1. Ba2MnAs2 (space group #72), calculated at 600 K: r2SCAN+rVV10 phonon frequency at 50% of cumulative κ_lat (grain size 100 nm) 41 cm⁻¹, phonon frequency at 90% of cumulative κ_lat (grain size 100 nm) 94 cm⁻¹